DFT results

FeVTe₂ (Pmna) by r2SCAN+rVV10 -> barrier to sliding 4.30 meV/Å², barrier to sliding, at the harder gap if there are two 4.30 meV/Å²
GeS₂ (P3̄c1) by vdW-DF-cx -> barrier to sliding 0.26 meV/Å², barrier to sliding, at the harder gap if there are two 0.26 meV/Å²
MnGe2Se4 (C2/m) by r2SCAN+rVV10 -> barrier to sliding 1.83 meV/Å², barrier to sliding, at the harder gap if there are two 1.83 meV/Å²
Tl₂S₃ (R3̄m) by r2SCAN+rVV10 -> barrier to sliding 4.47 meV/Å²
Bi₂InTe₄ (R3̄m) by r2SCAN+rVV10 -> barrier to sliding 2.50 meV/Å², barrier to sliding, at the harder gap if there are two 2.50 meV/Å²
MnI2 (P-3m1) by r2SCAN+rVV10 -> barrier to sliding 1.08 meV/Å², barrier to sliding, at the harder gap if there are two 1.08 meV/Å²
Bi2MnTe4 (R-3m) by r2SCAN+rVV10 -> barrier to sliding 2.33 meV/Å², barrier to sliding, at the harder gap if there are two 2.33 meV/Å²
TaS₃ (C2/m) by r2SCAN+D4 -> barrier to sliding 2.19 meV/Å², barrier to sliding, at the harder gap if there are two 2.19 meV/Å²
YCI (C2/m) by r2SCAN+rVV10 -> barrier to sliding 0.94 meV/Å², barrier to sliding, at the harder gap if there are two 0.94 meV/Å²
MnSnI₄ (P2/c) by r2SCAN+U+rVV10 -> barrier to sliding 1.29 meV/Å²
1T-NiTe2 (P-3m1) by r2SCAN+rVV10 -> barrier to sliding 7.70 meV/Å², barrier to sliding, at the harder gap if there are two 7.70 meV/Å²
tetradymite-type Bi2Te2Se (R-3m) by r2SCAN+D4 -> barrier to sliding 1.89 meV/Å², barrier to sliding, at the harder gap if there are two 1.89 meV/Å²